compound  symmetry  theory  result
monoclinic RbTlZrS3  P21/m, No. 11  r2SCAN+rVV10 shifted to the HSE06 gap  theoretical absorption onset energy minus bandgap 0.21 eV; direct absorption edge (α = 10 μm⁻¹) 2.80 eV; absorption coefficient at 589 nm from direct transitions 0.75 per μm; ideal solar cell efficiency for a 0.5 μm thick absorber with direct absorption only 18.1 %
GaSe2  P-1  r2SCAN+rVV10 shifted to the HSE06 gap  theoretical absorption onset energy minus bandgap 0.06 eV; direct absorption edge (α = 10 μm⁻¹) 3.23 eV; absorption coefficient at 589 nm from direct transitions 5.0 per μm; ideal solar cell efficiency for a 0.5 μm thick absorber with direct absorption only 28.7 %
monoclinic Ra3TcO6  C2/m, No. 12  r2SCAN shifted to the HSE06 gap  theoretical absorption onset energy minus bandgap 0.02 eV; direct absorption edge (α = 10 μm⁻¹) 1.35 eV; absorption coefficient at 589 nm from direct transitions 1.8 per μm; ideal solar cell efficiency for a 0.5 μm thick absorber with direct absorption only 26.3 %
rhombohedral CaIn2As2  R-3m, No. 166  r2SCAN+rVV10 shifted to the HSE06 gap  theoretical absorption onset energy minus bandgap 0.26 eV; direct absorption edge (α = 10 μm⁻¹) 2.19 eV; absorption coefficient at 589 nm from direct transitions 8.0 per μm; ideal solar cell efficiency for a 0.5 μm thick absorber with direct absorption only 11.1 %
RbOsOCl4  C2/m  r2SCAN+rVV10 shifted to the HSE06 gap  theoretical absorption onset energy minus bandgap 0.01 eV; direct absorption edge (α = 10 μm⁻¹) 2.22 eV; ideal solar cell efficiency for a 0.5 μm thick absorber with direct absorption only 28.3 %
orthorhombic SrCaMgAsP  Cmc21, No. 36  r2SCAN+rVV10 shifted to the HSE06 gap  theoretical absorption onset energy minus bandgap 0.61 eV; direct absorption edge (α = 10 μm⁻¹) 2.86 eV; absorption coefficient at 589 nm from direct transitions 0.84 per μm; ideal solar cell efficiency for a 0.5 μm thick absorber with direct absorption only 14.4 %
tetragonal ordered CdTe0.5S0.5  P-4m2, No. 115  r2SCAN+rVV10 shifted to the HSE06 gap  theoretical absorption onset energy minus bandgap 0.05 eV; direct absorption edge (α = 10 μm⁻¹) 3.08 eV; absorption coefficient at 589 nm from direct transitions 5.1 per μm; ideal solar cell efficiency for a 0.5 μm thick absorber with direct absorption only 30.7 %
trigonal Rb3PbSn2Cl9  P-3m1, No. 164  r2SCAN shifted to the HSE06 gap with spin–orbit coupling  theoretical absorption onset energy minus bandgap 0.20 eV; direct absorption edge (α = 10 μm⁻¹) 2.40 eV; absorption coefficient at 589 nm from direct transitions 7.5 per μm; ideal solar cell efficiency for a 0.5 μm thick absorber with direct absorption only 26.0 %
tetragonal RbMg4Bi2Sb  P4/mmm, No. 123  r2SCAN shifted to the HSE06 gap with spin–orbit coupling  theoretical absorption onset energy minus bandgap 0.21 eV; direct absorption edge (α = 10 μm⁻¹) 2.06 eV; absorption coefficient at 589 nm from direct transitions 11 per μm; ideal solar cell efficiency for a 0.5 μm thick absorber with direct absorption only 21.6 %
monoclinic Ba2Mn2As2O  C2/m, No. 12  r2SCAN shifted to the HSE06 gap  theoretical absorption onset energy minus bandgap 0.24 eV; direct absorption edge (α = 10 μm⁻¹) 2.33 eV; absorption coefficient at 589 nm from direct transitions 3.6 per μm; ideal solar cell efficiency for a 0.5 μm thick absorber with direct absorption only 24.6 %
post-perovskite Fe2O3  Cmcm  r2SCAN+U shifted to the HSE06 gap  theoretical absorption onset energy minus bandgap 0.47 eV; direct absorption edge (α = 10 μm⁻¹) 3.13 eV; absorption coefficient at 589 nm from direct transitions 0.00 per μm; ideal solar cell efficiency for a 0.5 μm thick absorber with direct absorption only 6.6 %
USnBr6  P-1  r2SCAN+rVV10 shifted to the HSE06 gap  theoretical absorption onset energy minus bandgap 0.58 eV; direct absorption edge (α = 10 μm⁻¹) 4.87 eV; absorption coefficient at 589 nm from direct transitions 0.00 per μm; ideal solar cell efficiency for a 0.5 μm thick absorber with direct absorption only 3.5 %
tetragonal CsBr2  I4/mmm, No. 139  r2SCAN+rVV10 shifted to the HSE06 gap  theoretical absorption onset energy minus bandgap 0.01 eV; direct absorption edge (α = 10 μm⁻¹) 2.63 eV; absorption coefficient at 589 nm from direct transitions 0.00 per μm; ideal solar cell efficiency for a 0.5 μm thick absorber with direct absorption only 10.2 %
GeSbS  Pnna  r2SCAN+rVV10 shifted to the HSE06 gap  theoretical absorption onset energy minus bandgap 0.08 eV; direct absorption edge (α = 10 μm⁻¹) 2.31 eV; absorption coefficient at 589 nm from direct transitions 0.00 per μm; ideal solar cell efficiency for a 0.5 μm thick absorber with direct absorption only 19.3 %
tetragonal BaCaBiH  P4/nmm, No. 129  r2SCAN shifted to the HSE06 gap with spin–orbit coupling  theoretical absorption onset energy minus bandgap 0.31 eV; direct absorption edge (α = 10 μm⁻¹) 1.95 eV; absorption coefficient at 589 nm from direct transitions 17 per μm; ideal solar cell efficiency for a 0.5 μm thick absorber with direct absorption only 25.5 %
monoclinic CaPu4O12  C2/m, No. 12  r2SCAN shifted to the HSE06 gap  theoretical absorption onset energy minus bandgap 0.01 eV; direct absorption edge (α = 10 μm⁻¹) 2.17 eV; absorption coefficient at 589 nm from direct transitions 0.00 per μm; ideal solar cell efficiency for a 0.5 μm thick absorber with direct absorption only 20.0 %
tetragonal Ba5Bi2O2  P4/mmm, No. 123  r2SCAN+rVV10 shifted to the HSE06 gap  theoretical absorption onset energy minus bandgap 0.27 eV; direct absorption edge (α = 10 μm⁻¹) 1.83 eV; absorption coefficient at 589 nm from direct transitions 13 per μm; ideal solar cell efficiency for a 0.5 μm thick absorber with direct absorption only 20.0 %
anti-Ruddlesden–Popper Ba4As2O  -  r2SCAN+rVV10 shifted to the HSE06 gap  theoretical absorption onset energy minus bandgap 0.03 eV; direct absorption edge (α = 10 μm⁻¹) 2.37 eV; absorption coefficient at 589 nm from direct transitions 7.7 per μm; ideal solar cell efficiency for a 0.5 μm thick absorber with direct absorption only 31.4 %
hexagonal rubidium auride oxide  P63/mmc, No. 194  r2SCAN+rVV10 shifted to the HSE06 gap  theoretical absorption onset energy minus bandgap 0.13 eV; direct absorption edge (α = 10 μm⁻¹) 2.42 eV; absorption coefficient at 589 nm from direct transitions 1.9 per μm; ideal solar cell efficiency for a 0.5 μm thick absorber with direct absorption only 19.2 %
BiCuF6  R-3  r2SCAN shifted to the HSE06 gap  theoretical absorption onset energy minus bandgap 0.02 eV; direct absorption edge (α = 10 μm⁻¹) 2.37 eV; absorption coefficient at 589 nm from direct transitions 0.00 per μm; ideal solar cell efficiency for a 0.5 μm thick absorber with direct absorption only 17.5 %
orthorhombic silver hexathiohypodiphosphate  P212121, No. 19  r2SCAN shifted to the HSE06 gap  theoretical absorption onset energy minus bandgap 0.29 eV; direct absorption edge (α = 10 μm⁻¹) 3.34 eV; absorption coefficient at 589 nm from direct transitions 0.00 per μm; ideal solar cell efficiency for a 0.5 μm thick absorber with direct absorption only 6.1 %
LiSr2Fe2N3  C2/c  r2SCAN shifted to the HSE06 gap  theoretical absorption onset energy minus bandgap 0.24 eV; direct absorption edge (α = 10 μm⁻¹) 2.05 eV; absorption coefficient at 589 nm from direct transitions 11 per μm; ideal solar cell efficiency for a 0.5 μm thick absorber with direct absorption only 24.4 %
monoclinic ordered Zr0.5Ti0.5S3  Pm, No. 6  r2SCAN+rVV10 shifted to the HSE06 gap  theoretical absorption onset energy minus bandgap 0.20 eV; direct absorption edge (α = 10 μm⁻¹) 2.26 eV; absorption coefficient at 589 nm from direct transitions 3.2 per μm; ideal solar cell efficiency for a 0.5 μm thick absorber with direct absorption only 24.0 %
Tl3IBr2  Immm  r2SCAN+rVV10 shifted to the HSE06 gap  theoretical absorption onset energy minus bandgap 0.10 eV; direct absorption edge (α = 10 μm⁻¹) 3.56 eV; absorption coefficient at 589 nm from direct transitions 0.00 per μm; ideal solar cell efficiency for a 0.5 μm thick absorber with direct absorption only 9.0 %
hexagonal Rb5AgAs2  P63/mmc, No. 194  r2SCAN+rVV10 shifted to the HSE06 gap  theoretical absorption onset energy minus bandgap 0.81 eV; direct absorption edge (α = 10 μm⁻¹) 2.01 eV; absorption coefficient at 589 nm from direct transitions 13 per μm; ideal solar cell efficiency for a 0.5 μm thick absorber with direct absorption only 13.1 %
orthorhombic FeAsP  Pmn21, No. 31  r2SCAN shifted to the HSE06 gap  theoretical absorption onset energy minus bandgap 0.48 eV; direct absorption edge (α = 10 μm⁻¹) 2.27 eV; absorption coefficient at 589 nm from direct transitions 5.4 per μm; ideal solar cell efficiency for a 0.5 μm thick absorber with direct absorption only 17.1 %
triclinic CaV(BO3)2  P-1, No. 2  r2SCAN+U shifted to the HSE06 gap  theoretical absorption onset energy minus bandgap 0.32 eV; direct absorption edge (α = 10 μm⁻¹) 4.24 eV; absorption coefficient at 589 nm from direct transitions 0.00 per μm; ideal solar cell efficiency for a 0.5 μm thick absorber with direct absorption only 3.8 %
monoclinic AgAlP2Se6  C2, No. 5  r2SCAN+rVV10 shifted to the HSE06 gap  theoretical absorption onset energy minus bandgap 0.54 eV; direct absorption edge (α = 10 μm⁻¹) 2.76 eV; absorption coefficient at 589 nm from direct transitions 0.00 per μm; ideal solar cell efficiency for a 0.5 μm thick absorber with direct absorption only 9.2 %
rhombohedral SrPd4O8  R-3m, No. 166  r2SCAN shifted to the HSE06 gap  theoretical absorption onset energy minus bandgap 0.08 eV; direct absorption edge (α = 10 μm⁻¹) 2.67 eV; absorption coefficient at 589 nm from direct transitions 0.82 per μm; ideal solar cell efficiency for a 0.5 μm thick absorber with direct absorption only 25.9 %
triclinic NpMoO4(OH)2  P-1, No. 2  r2SCAN shifted to the HSE06 gap  theoretical absorption onset energy minus bandgap 0.00 eV; direct absorption edge (α = 10 μm⁻¹) 2.15 eV; absorption coefficient at 589 nm from direct transitions 7.1 per μm; ideal solar cell efficiency for a 0.5 μm thick absorber with direct absorption only 22.6 %
orthorhombic BaAuScSe3  Cmcm, No. 63  r2SCAN+rVV10 shifted to the HSE06 gap  theoretical absorption onset energy minus bandgap 0.17 eV; direct absorption edge (α = 10 μm⁻¹) 2.71 eV; absorption coefficient at 589 nm from direct transitions 1.8 per μm; ideal solar cell efficiency for a 0.5 μm thick absorber with direct absorption only 21.8 %
triclinic MnTa2S6  P-1, No. 2  r2SCAN+rVV10 shifted to the HSE06 gap  theoretical absorption onset energy minus bandgap 0.05 eV; direct absorption edge (α = 10 μm⁻¹) 1.58 eV; absorption coefficient at 589 nm from direct transitions 24 per μm; ideal solar cell efficiency for a 0.5 μm thick absorber with direct absorption only 23.8 %